Calculations on GaSeS (P1) with r²SCAN+rVV10 yield an electron density of states mass of 0.77 m_e, an effective density of conduction states at 300 K of 1.7e+19 per cm³, a distance to the next conduction band of 0.71 eV, a hole mass of 1.7 m_e, a hole density of states mass of 3.8 m_e and an effective density of valence states at 300 K of 1.8e+20 per cm³.

With r²SCAN+rVV10, we obtain for C₇H₆BNO₂ (P2₁/c) an electron density of states mass of 3.8 m_e, an effective density of conduction states at 300 K of 1.9e+20 per cm³, a distance to the next conduction band of 0.00 eV, a hole mass of 2.5 m_e, a hole density of states mass of 6.1 m_e and an effective density of valence states at 300 K of 3.8e+20 per cm³.

Calculations on KAgTe (potassium silver telluride) (P6₃/mmc) with r²SCAN+rVV10 yield an electron density of states mass of 0.14 m_e, an effective density of conduction states at 300 K of 1.4e+18 per cm³, a distance to the next conduction band of 0.38 eV, a hole mass of 0.36 m_e, a hole density of states mass of 0.85 m_e and an effective density of valence states at 300 K of 2e+19 per cm³.

Calculations on PbCo₃(CO₃)₄ (R32) with r²SCAN+U yield an electron density of states mass of 25 m_e, an effective density of conduction states at 300 K of 3.2e+21 per cm³, a distance to the next conduction band of its spin of 0.09 eV, a distance to the conduction bottom of the other spin of 0.06 eV, a hole mass of 3.7 m_e and a hole density of states mass of 2.9 m_e.

With r²SCAN+rVV10, we obtain for AgCrO₄ (silver chromium oxide) (P2₁/c) an electron density of states mass of 3.4 m_e, an effective density of conduction states at 300 K of 1.6e+20 per cm³, a distance to the next conduction band of its spin of 0.16 eV, a hole mass of 5.6 m_e, a hole density of states mass of 7.8 m_e and an effective density of valence states at 300 K of 5.5e+20 per cm³.

With r²SCAN+U, we obtain for Mn₅O₈ (manganese oxide) (C2/m) an electron density of states mass of 6.8 m_e, an effective density of conduction states at 300 K of 4.4e+20 per cm³, a distance to the next conduction band of its spin of 0.19 eV, a hole mass of 2.3 m_e, a hole density of states mass of 3.4 m_e and an effective density of valence states at 300 K of 1.6e+20 per cm³.

Calculations on CaSbAsO₆ (P3̄1c) with r2SCAN yield an electron density of states mass of 0.45 m_e, an effective density of conduction states at 300 K of 7.5e+18 per cm³, a distance to the next conduction band of 0.78 eV, a hole mass of 5.8 m_e, a hole density of states mass of 9.4 m_e and an effective density of valence states at 300 K of 7.3e+20 per cm³.

Calculations on Cs₃TlTh₂Te₆ (cesium thallium thorium telluride) (C2/m) with r²SCAN+rVV10 yield an electron density of states mass of 1.3 m_e, an effective density of conduction states at 300 K of 3.7e+19 per cm³, a distance to the next conduction band of 0.30 eV, a hole mass of 1.1 m_e, a hole density of states mass of 1.3 m_e and an effective density of valence states at 300 K of 3.6e+19 per cm³.